DFT results

r2SCAN meta-GGA run on Ni₂Fe [Pmma, #51] finished: unit-cell volume (Z = 8) = 263.0 Å³
DFT (PBEsol) run on Sc2Al2C2Sn [R3m] finished: unit cell volume (hexagonal axes, Z = 3) = 359.2 Å³
DFT (PBEsol) run on CdAu₂GeS₃Se [Cm, #8] finished: volume of the conventional unit cell (16 atoms) = 360.0 Å³
r2SCAN+rVV10 run on Ta₂Ge [I4/mcm, #140] finished: unit cell volume = 199.2 Å³, number of formula units Z = 4, volume per atom = 16.60 Å³
SCAN run on Na3As-type sodium phosphide finished: unit-cell volume (Z = 2) = 181.8 Å³
r2SCAN+U+rVV10 run on FeAgNaCl₅ [C2/c, #15] finished: unit-cell volume = 825.6 Å³, number of atoms in the cell = 32
MACE-MPA-0 (machine-learned potential) run on ordered Mg₀.₄Zn₀.₆S₀.₈Te₀.₂ [R3m, #160] finished: conventional cell volume (hexagonal axes) = 698.2 Å³, number of atoms in the cell = 30, volume per atom = 23.27 Å³
r2SCAN+D3 run on Cu₃Ba₄Ge₂₀ clathrate finished: unit cell volume = 1199 Å³, number of atoms in the cell = 54
DFT (PBEsol) run on MoSrS₄ [I4₁/amd, #141] finished: unit cell volume = 674.5 Å³, number of atoms in the cell = 24
HSE06+D3 run on C₁₃H₁₆Ru [P2₁2₁2₁, #19] finished: unit-cell volume (Z = 4) = 1034 Å³
HSE06 hybrid DFT run on MnCaCsCl₆ [C2, #5] finished: volume of the conventional unit cell = 614.6 Å³, number of formula units Z = 2
vdW-DF3-opt1 run on NbY₃N₄ [Cmmm, #65] finished: cell volume V = 209.6 Å³, number of atoms in the cell = 16, volume per atom = 13.10 Å³
r2SCAN+rVV10 run on BiLiNa [P6̄2m, #189] finished: volume of the conventional unit cell (9 atoms) = 221.2 Å³
HSE06 hybrid DFT run on SnCdBeO₄ [P4̄2₁m, #113] finished: cell volume (Z = 2) = 177.6 Å³
r2SCAN meta-GGA run on sodium aluminate [Fd3̄m, #227] finished: volume of the conventional unit cell (32 atoms) = 500.8 Å³
DFT (PBEsol) run on ordered Cd₀.₂₅Zn₀.₇₅S [Pm, #6] finished: unit-cell volume = 164.6 Å³, number of atoms in the cell = 8
r2SCAN meta-GGA run on MgLaBa₁₀ [I4/mmm, #139] finished: volume of the conventional unit cell = 1385 Å³, number of atoms in the cell = 24, volume per atom = 57.69 Å³
HSE06 hybrid DFT run on magnesium orthovanadate [Cmce, #64] finished: volume of the conventional unit cell (52 atoms) = 572.0 Å³, volume per atom = 11.00 Å³
r2SCAN meta-GGA run on Pd8As [I4/mmm] finished: unit cell volume (18 atoms) = 268.9 Å³
DFT (PBEsol) run on Pt6NiPdSi8 [Cm] finished: volume of the unit cell = 463.6 Å³, number of atoms in the cell = 32
r2SCAN+U run on Rh₂GaFeO₆ [Pc, #7] finished: volume of the conventional unit cell = 198.4 Å³, number of formula units Z = 2, volume per atom = 9.920 Å³
SevenNet-l3i5 (machine-learned potential) run on ZrRuPtZn [Pmmm] finished: cell volume (Z = 1) = 64.95 Å³
r2SCAN+U run on FeCu₃K₂F₁₂ [P1, #1] finished: cell volume V (18 atoms) = 269.5 Å³
r2SCAN meta-GGA run on Al₄P₃As [Pmm2, #25] finished: unit cell volume = 168.9 Å³, number of formula units Z = 1
DFT (PBEsol) run on CdLi₃ [Fm3̄m, #225] finished: unit cell volume = 285.3 Å³, number of atoms in the cell = 16
EAM (force field) run on CoAg5 [P4/mmm] finished: unit cell volume = 96.91 Å³, number of formula units Z = 1
SevenNet-l3i5 (machine-learned potential) run on L10 MnPt (remark: not the ground state) finished: cell volume V (2 atoms) = 30.43 Å³
r2SCAN+rVV10 run on lead titanate [P2₁/m, #11] finished: conventional cell volume = 139.0 Å³, number of formula units Z = 2
DFT (PBEsol) run on Mg3ZnO4 [Pm] finished: volume of the conventional unit cell = 94.95 Å³, number of formula units Z = 1
DFT-LDA run on CaBa₂S₃ [P3̄m1, #164] finished: unit-cell volume = 166.6 Å³, number of atoms in the cell = 6
SevenNet-l3i5 (machine-learned potential) run on wurtzite boron phosphide finished: volume of the conventional unit cell (Z = 2) = 47.00 Å³
r2SCAN meta-GGA run on SrBa₂O₃ [Cmcm, #63] finished: volume of the unit cell (Z = 4) = 463.7 Å³